Computed values

crystal, symmetry, method, remark, result
In4Al3NSb6, R3m, DFT (PBEsol), -, unit cell volume (hexagonal axes) 1237 Å³; number of atoms in the cell 42
Ni2GaSi, P4/mmm, r2SCAN meta-GGA, -, volume of the conventional unit cell (Z = 1) 45.59 Å³
Ti2Co4IrPt, P4/mmm, DFT (PBEsol), -, conventional cell volume (8 atoms) 97.68 Å³; volume per atom 12.21 Å³
CsRbCdNiF6, F-43m, r2SCAN meta-GGA, not the ground state, unit cell volume 625.5 Å³; number of formula units Z 4
LiClO4 (lithium perchlorate), Cmcm, rev-vdW-DF2, -, conventional cell volume 275.8 Å³; number of atoms in the cell 24
IrBO3, R-3c, HSE06 hybrid DFT, -, unit-cell volume (hexagonal axes) 273.6 Å³; number of atoms in the cell 30; volume per atom 9.120 Å³
Hg2Cd2SeTe3, Amm2, DFT (PBEsol), -, unit cell volume 525.3 Å³; number of formula units Z 2; volume per atom 32.83 Å³
MnCoS, P-43m, SevenNet-l3i5 (machine-learned potential), -, unit cell volume (12 atoms) 156.4 Å³; volume per atom 13.03 Å³
Sr4Ta6O19, I23, r2SCAN meta-GGA, -, unit cell volume 843.9 Å³; number of formula units Z 2
TiIrCu, Cmcm, DFT-LDA, -, volume of the unit cell 166.1 Å³; number of atoms in the cell 12; volume per atom 13.84 Å³
Rb2In2V2O7, P-31m, PBE+U, -, unit cell volume (13 atoms) 193.0 Å³
PbZrO3 (lead zirconate), P2_1/m, BLYP, -, volume of the unit cell (10 atoms) 153.5 Å³; volume per atom 15.35 Å³
Ti8Co6PdPt, P2/m, EAM (force field), -, cell volume V (Z = 1) 237.5 Å³; volume per atom 14.84 Å³
AgSbTe, P21/c, r²SCAN+rVV10, -, volume of the unit cell (12 atoms) 333.5 Å³
Co3Ge2SeS, R3m, WC, -, unit cell volume (hexagonal axes) 294.2 Å³; number of atoms in the cell 21
Hf3ZrCl8, R3m, rVV10, -, unit cell volume (hexagonal axes) 769.8 Å³; number of formula units Z 3